Computed values

1. Sc4Pd2Zn in R-3m, rhombohedral: r²SCAN colour CIELAB (L*) 71, colour CIELAB (a*) 3, colour CIELAB (b*) 11, colour CIELAB (C*) 11
2. TaPt4Zn3 in P4/mmm, tetragonal: r²SCAN colour CIELAB (L*) 81, colour CIELAB (a*) 0.00, colour CIELAB (b*) 4, colour CIELAB (C*) 4
3. Sr2Pd2Zn in Immm, orthorhombic: r²SCAN colour CIELAB (L*) 75, colour CIELAB (a*) -5, colour CIELAB (b*) 6, colour CIELAB (C*) 8
4. ScMgBi2 in R3m: r2SCAN+rVV10 colour CIELAB (L*) 74, colour CIELAB (a*) 1, colour CIELAB (b*) 2, colour CIELAB (C*) 2
5. NiCu in Cmmm: r²SCAN colour CIELAB (L*) 84, colour CIELAB (a*) 0.00, colour CIELAB (b*) 5, colour CIELAB (C*) 5
6. ZnSb in P-1, triclinic: r2SCAN+rVV10 colour CIELAB (L*) 74, colour CIELAB (a*) 0.00, colour CIELAB (b*) -3, colour CIELAB (C*) 3
7. Y2Sc4Ge3O2 in I4/mmm, tetragonal: r²SCAN colour CIELAB (L*) 70, colour CIELAB (a*) 0.00, colour CIELAB (b*) 0.00, colour CIELAB (C*) 0.00
8. Fe2CoB2 in Immm, orthorhombic: r²SCAN colour CIELAB (L*) 79, colour CIELAB (a*) 1, colour CIELAB (b*) 4, colour CIELAB (C*) 4
9. Ba2Ag3Zn4Ga in P-4m2: r²SCAN colour CIELAB (L*) 87, colour CIELAB (a*) -2, colour CIELAB (b*) 3, colour CIELAB (C*) 4
10. TaRh2Pt6 in P4_2/mnm, tetragonal: r²SCAN colour CIELAB (L*) 82, colour CIELAB (a*) 3, colour CIELAB (b*) -1, colour CIELAB (C*) 4
11. CaAu2Ge2 in I4/mmm, tetragonal: r²SCAN colour CIELAB (L*) 79, colour CIELAB (a*) 4, colour CIELAB (b*) 12, colour CIELAB (C*) 13
12. Ca2Zn4InGa3 in P-4m2, tetragonal: r²SCAN colour CIELAB (L*) 80, colour CIELAB (a*) -4, colour CIELAB (b*) 2, colour CIELAB (C*) 4
13. Y2Ni3Zn in P6_3/mmc, hexagonal: r²SCAN colour CIELAB (L*) 84, colour CIELAB (a*) 0.00, colour CIELAB (b*) 6, colour CIELAB (C*) 6
14. MgZrMn4 in F-43m: r²SCAN colour CIELAB (L*) 80, colour CIELAB (a*) 3, colour CIELAB (b*) 4, colour CIELAB (C*) 5
15. CaLa2O2 in I4/mmm, tetragonal: r2SCAN+rVV10 colour CIELAB (L*) 57, colour CIELAB (a*) 10, colour CIELAB (b*) 23, colour CIELAB (C*) 25
16. ZrPdSb in Pnma: r²SCAN colour CIELAB (L*) 74, colour CIELAB (a*) 1, colour CIELAB (b*) 0.00, colour CIELAB (C*) 1
17. Co4InSn6 in I-42m, tetragonal: r²SCAN colour CIELAB (L*) 76, colour CIELAB (a*) -1, colour CIELAB (b*) -1, colour CIELAB (C*) 2
18. Ti2Ru5GaB2 in P4/mbm, tetragonal: r²SCAN colour CIELAB (L*) 78, colour CIELAB (a*) 2, colour CIELAB (b*) 0.00, colour CIELAB (C*) 2
19. CaZrTiIr2 in I-4m2, tetragonal: r²SCAN colour CIELAB (L*) 72, colour CIELAB (a*) -1, colour CIELAB (b*) 1, colour CIELAB (C*) 1
20. La2Ga3Si in Fmmm, orthorhombic: r²SCAN colour CIELAB (L*) 73, colour CIELAB (a*) 8, colour CIELAB (b*) 3, colour CIELAB (C*) 9
21. CaCuGe3 in P2/m, monoclinic: r²SCAN colour CIELAB (L*) 79, colour CIELAB (a*) -2, colour CIELAB (b*) 1, colour CIELAB (C*) 2
22. Ba2Zn2GeSi in P-6m2: r²SCAN colour CIELAB (L*) 67, colour CIELAB (a*) 5, colour CIELAB (b*) 3, colour CIELAB (C*) 6
23. ZrAl2Ge in I4/mmm, tetragonal: r²SCAN colour CIELAB (L*) 81, colour CIELAB (a*) 0.00, colour CIELAB (b*) -1, colour CIELAB (C*) 1
24. Y4C2BiS in P-6m2, hexagonal: r²SCAN colour CIELAB (L*) 70, colour CIELAB (a*) -2, colour CIELAB (b*) 4, colour CIELAB (C*) 4
25. ScAgZnIn in F-43m, cubic: r²SCAN colour CIELAB (L*) 80, colour CIELAB (a*) 6, colour CIELAB (b*) 5, colour CIELAB (C*) 8
26. SrMgIn4 in Immm: r²SCAN colour CIELAB (L*) 86, colour CIELAB (a*) 1, colour CIELAB (b*) -1, colour CIELAB (C*) 1
27. CaTiVIr2 in I-4m2: r²SCAN colour CIELAB (L*) 73, colour CIELAB (a*) -2, colour CIELAB (b*) 6, colour CIELAB (C*) 6
28. KTh2Se6 in Immm: r2SCAN+rVV10 colour CIELAB (L*) 61, colour CIELAB (a*) 4, colour CIELAB (b*) 9, colour CIELAB (C*) 10
29. In5Ga in Cmmm, orthorhombic: r²SCAN colour CIELAB (L*) 96, colour CIELAB (a*) 0.00, colour CIELAB (b*) 0.00, colour CIELAB (C*) 0.00
30. CoIr in P4/mmm, tetragonal: r²SCAN colour CIELAB (L*) 90, colour CIELAB (a*) -1, colour CIELAB (b*) 1, colour CIELAB (C*) 2
31. HfPt5As in P4/mmm: r²SCAN colour CIELAB (L*) 79, colour CIELAB (a*) 1, colour CIELAB (b*) -5, colour CIELAB (C*) 6
32. Nb4ZnC2Sb in P-6m2, hexagonal: r²SCAN colour CIELAB (L*) 77, colour CIELAB (a*) 2, colour CIELAB (b*) 2, colour CIELAB (C*) 3